Computed values

NbMn2S6 [C2/m, #12] | r2SCAN+D3(BJ) | unit cell volume 332.2 Å³ | number of formula units Z 2
Sr4Sb2O [I4mm, #107] | MACE-MPA-0 (machine-learned potential) (remark: doubtful) | conventional cell volume (Z = 2) 433.5 Å³ | volume per atom 30.96 Å³
RhPd [P-3m1] | HSE | unit cell volume (Z = 2) 57.11 Å³ | volume per atom 14.28 Å³
Hg3Zn3Se2S2Te2 [Cm, #8] | r2SCANh | volume of the conventional unit cell 638.8 Å³ | number of formula units Z 2
B2 MgAu [Pm-3m, #221] | TPSS | unit cell volume (2 atoms) 35.48 Å³
RbNaMg2P2 [P4mm, #99] | r2SCAN+rVV10 | volume of the unit cell (6 atoms) 148.1 Å³ | volume per atom 24.68 Å³
Eu7F12Cl2 [P-6, #174] | PBE+U | volume of the unit cell (Z = 1) 355.1 Å³
Sr2Nb2O7 [Fd-3m] | r²SCAN | unit-cell volume (Z = 8) 1208 Å³ | volume per atom 13.73 Å³